{"formula": "RhB", "sg": "P-6m2", "xc": "r2SCAN", "total magnetic moment [μB per formula unit]": 0.00}
{"formula": "MoLi2Te2", "sg": "R-3c", "xc": "r²SCAN+rVV10", "total spin moment per formula unit [μB]": 0.00}
{"formula": "Ga5AlCo4Ir2", "sg": "I4/mmm", "xc": "r²SCAN+rVV10", "remark": "another spin order may be lower", "magnetic moment per formula unit [μB]": 2.03}
{"formula": "Ac2MnReO6", "sg": "Fm-3m", "xc": "r²SCAN+U", "magnetic moment [μB/formula unit]": 2.0}
{"formula": "Li2ZnGeO4", "sg": "Pc", "xc": "r2SCAN", "magnetic moment [μB/formula unit]": 0.00}
{"formula": "kyawthuite (bismuth antimonate)", "sg": "C2/c", "xc": "r²SCAN+rVV10", "net moment [μB/formula unit]": 0.00}
{"formula": "SnGe6Si", "sg": "P-42m", "xc": "r²SCAN+rVV10", "total spin moment [μB/formula unit]": 0.00}
{"formula": "NaZr2TiF11", "sg": "C2/m", "xc": "r²SCAN+U", "total spin moment [μB/formula unit]": 2.00}
{"formula": "ScBi2S4Br", "sg": "Pnma", "xc": "r²SCAN+rVV10", "magnetic moment per formula unit [μB]": 0.00}
{"formula": "FeAs2S4", "sg": "Pnma", "xc": "r2SCAN", "total spin moment [μB/formula unit]": 0.00}
{"formula": "Sr4As2O", "sg": "I4/mmm", "xc": "r²SCAN+rVV10", "net magnetic moment [μB/formula unit]": 0.00}
{"formula": "CeFeCoB6", "sg": "Imm2", "xc": "r2SCAN", "magnetic moment per formula unit [μB]": 2.4}
{"formula": "Al2CaP2", "sg": "R-3m", "xc": "r²SCAN+rVV10", "total magnetic moment [μB per formula unit]": 0.00}
{"formula": "HgAuS", "sg": "C2/m", "xc": "r2SCAN", "magnetic moment [μB per formula unit]": 0.00}
{"formula": "Sn2HgCa6Te9", "sg": "P-31m", "xc": "r2SCAN", "total spin moment [μB/formula unit]": 0.00}
{"formula": "AgCuIn2S4", "sg": "P21", "xc": "r2SCAN", "magnetic moment [μB per formula unit]": 0.00}
{"formula": "NbCdSrN3", "sg": "Cc", "xc": "r2SCAN", "magnetic moment per formula unit [μB]": 0.00}
{"formula": "GdCo12Si6", "sg": "R-3m", "xc": "PBE+U", "remark": "another spin order may be lower", "magnetic moment per formula unit [μB]": 0.91}
{"formula": "NbGdSiN4", "sg": "P2_1/c", "xc": "r2SCAN", "magnetic moment per formula unit [μB]": 0.00}
{"formula": "GeS2", "sg": "P-42c", "xc": "HSE06", "magnetic moment per formula unit [μB]": 0.00}
{"formula": "Au2Pd9Cr", "sg": "I4/mmm", "xc": "TM", "remark": "doubtful; another spin order may be lower", "total magnetic moment per formula unit [μB]": 3.32}
{"formula": "zirconium silicon telluride", "sg": "P4/nmm", "xc": "r2SCAN", "M_tot per f.u. [μB]": 0.00}
{"formula": "elpasolite LuNaCs2Cl6", "xc": "PBE0", "total magnetic moment [μB per formula unit]": 0.00}
{"formula": "Al3Ni5Si2", "sg": "I4/m", "xc": "PBE", "total moment μ_tot [μB per formula unit]": 0.00}
{"formula": "Mn2Co2Al7", "sg": "C2/m", "xc": "r2SCAN", "remark": "other calculations of this phase find no net moment", "net moment [μB/formula unit]": 6.56}
{"formula": "Ni4EuSb2", "sg": "I4/mcm", "xc": "HSE12s", "remark": "another spin order may be lower", "net magnetic moment [μB/formula unit]": 7.87}
{"formula": "Fe8Sr8O23", "sg": "I4/mmm", "xc": "r2SCAN", "remark": "the magnetic order is undecided", "magnetic moment [μB/formula unit]": 15.97}
{"formula": "Pd4FeTa", "sg": "Cmmm", "xc": "r2SCAN", "total magnetic moment [μB/formula unit]": 0.00}
{"formula": "Cu3AgCo", "sg": "R3m", "xc": "r2SCAN", "remark": "another spin order may be lower", "total spin moment [μB per formula unit]": 1.82}
{"formula": "V3MgO7", "sg": "Pnma", "xc": "r²SCAN+U", "remark": "the magnetic order is undecided", "magnetic moment per formula unit [μB]": 0.00}
{"formula": "Ag2HoSi2", "sg": "I4/mmm", "xc": "PBEsol", "remark": "4f moments left out", "magnetic moment [μB/formula unit]": 0.00}
{"formula": "Y16PdAl15O48", "sg": "P-1", "xc": "r²SCAN0", "remark": "the magnetic order is undecided", "magnetic moment [μB per formula unit]": 1.00}